Task: estimate the AMSET without the carriers' screening of phonons (r2SCAN's bands fitted to HSE06's, with spin-orbit coupling) result for Ag2CdP8 (#14) (temperature: 300, bands: hse06, carriers: holes, doping: 19).
Answer: mobility of holes at 300 K by AMSET 120 cm²/(V s), mobility of holes at 300 K by AMSET along the second-best axis 147 cm²/(V s), share of polar phonons in the pure crystal's scattering of holes at 300 K 98 %, rate at which polar phonons scatter holes in the pure crystal at 300 K 42.2 per ps, mobility with 10¹⁹ holes per cm³ at 300 K by AMSET 93 cm²/(V s) and conductivity with 10¹⁹ holes per cm³ at 300 K by AMSET 149 S/cm